DFT results

Ga2S3 (R-3m)
functional: HSE06 hybrid DFT
calculated band gap: 1.01 eV
experiment: Ga2S3 (α, monoclinic, Cc): optical gap 3.44 eV

monoclinic HgSc2Se2Te2 (C2)
functional: DFT (PBEsol)
ΔH_f: -0.84 eV per atom

orthorhombic Sc3WO7 (C222_1)
functional: r2SCAN+U shifted to the HSE06 gap
long-wavelength limit of the optical refractive index n_∞: 2.27
high-frequency dielectric constant ε_∞: 5.14
index of refraction at 589 nm: 2.37
double refraction at long wavelengths: 0.098
birefringence at 589 nm: 0.132
energy at which direct absorption first reaches 1 per micrometre: 1.92 eV

triclinic C9H6AuClN3PS3 (P-1), under an applied pressure of 4 GPa
functional: HSE06+D3
calculated band gap: 3.69 eV

wurtzite AlN (P63mc), (11-20) surface, ending in AlN over AlN
functional: r2SCAN meta-GGA
calculated E_g,surf: 3.77 eV

monoclinic Pt2Au3Zn4 (C2/m)
functional: r2SCAN meta-GGA
DOS(E_F) (with SOC): 0.22 per eV per atom

orthorhombic Ni3O4 (Cmmm)
functional: HSE06 hybrid DFT
high-frequency dielectric constant ε_∞: 6.00
refr. index: 2.45
n_max − n_min: 0.648
normal-incidence reflectance below the band gap: 0.177
electronic contribution to the polarizability: 10.4 Å³ per formula unit

monoclinic La3BiMn8O20 (Pm)
functional: HSE06 hybrid DFT
calculated E_g^dir: 2.87 eV
calculated energy gap including spin-orbit interaction: 2.82 eV

tetragonal Rb2Au2TiS4 (P4_2/mcm)
functional: r2SCAN+rVV10
closest Ti–S contact distance: 2.30 Å
closest Au–S contact distance: 2.51 Å
closest Rb–S contact distance: 3.44 Å

Sc3CuGa5 (P-62m)
functional: DFT-LDA
calculated band gap: 0.00 eV

calcite-type VBO3 (R-3c), structure optimized with r2SCAN+U
functional: B3LYP
calculated band gap: 2.92 eV

tetragonal CaY2Ag (P4mm)
functional: r2SCAN meta-GGA
R at λ = 450 nm: 51 %
R at λ = 550 nm: 54 %
R at λ = 633 nm: 54 %
R at λ = 650 nm: 55 %

orthorhombic SrTh13RuS13 (Cmcm)
functional: r2SCAN+rVV10
calculated density: 9.19 g/cm^3
decomposition energy ΔE_d (compound minus competing phases): 18 meV per atom
atomization energy per atom: 6.66 eV per atom
total DOS at the Fermi energy: 0.59 per eV per atom

tetragonal Nd2ScSi2 (201) (P4/mbm)
functional: r2SCAN meta-GGA
electron work function: 3.51 eV

monoclinic Rb3La2YSe6 (C2/m)
functional: r2SCAN+rVV10
electron occupation of the 4p subshell per selenium atom: 4.9
occupied Se 4p band centre relative to the VBM: -1.16 eV

Y3Rh4 (R-3)
functional: r2SCAN meta-GGA
D(E_F): 0.54 per eV per atom